Tl$_2$Pt(IO$_3$)$_6$ (R$\bar{3}$, no. 148) / DFT (r2SCAN) / calculated band gap: 2.53 eV
Sc$_6$IrAg$_5$ (Immm, no. 71), neutral v$_{Ag}$ (site 2 of 3), 24-atom cell, μ$_i$ = μ$_i$(pure element) / hybrid DFT (HSE06) (remark: doubtful: it includes the strain energy of another functional's geometry) / formation energy: 1.09 eV
BaLaAg$_4$ (Pmmm, no. 47) / DFT (r2SCAN) / resistivity times mean free path along worst axis: 20.3 ×10⁻¹⁶ Ω m²
cubic titanium carbide / vdW-DF2 / isotropic shear modulus: 163 GPa / isotropic Young's modulus: 393 GPa / isotropic Poisson's ratio: 0.207 / elastic constant C11: 440 GPa / elastic constant C12: 114 GPa / elastic constant C13: 114 GPa [measured: shear modulus 186 GPa (single crystal, 298 K), Young's modulus 460 GPa (cubic, ceramic, approximate), Poisson's ratio 0.19 (face centered cubic), C11 512 GPa (single crystal), C12 113 GPa (NaCl structure)]
CrMnB (C2/c) / DFT (r2SCAN) / largest spin moment within a sphere: 1.95 μB / mean spin splitting in the top 1 eV of filled states: 0.155 eV / mean spin splitting in the bottom 1 eV of empty states: 0.17 eV / largest spin polarisation of a current: 15 %
MgPdAu (Cmcm) / DFT (r2SCAN) / formation energy: -0.56 eV/atom
ZrPtZnIn (F-43m) / DFT (r2SCAN) / wavelength (dip in reflectance): 610 nm / reflectance (dip in reflectance): 45 %
C$_{10}$H$_{12}$CdN$_4$O$_4$ (P$\bar{1}$, no. 2), F$_{O}$, crystallographic site 2i, (x, y, z) = (0.13, 0.29, 0.89) / r²SCAN+rVV10 with HSE06 band edges / zero phonon line (hole capture at charge 0): 3.08 eV / relaxation energy (hole capture at charge 0): 2.39 eV
Bi3NiMn2O9 (C2/c) / r²SCAN+U / spin polarisation of current: 100 %
KGdMo2O8 (P-1), (01-1) surface, ending in O over O and 2 O, from the bulk band edges / hybrid DFT (HSE06) / surface ionization energy: 8.69 eV
Li$_3$PtPd$_8$ (R$\bar{3}$m, no. 166) / hybrid DFT (HSE06) / formation energy: -0.18 eV/atom
Ti6Al2C (Fm-3m) / DFT (r2SCAN) / nearest neighbours (Ti–C): 2.10 Å / nearest neighbours (Ti–Al): 2.91 Å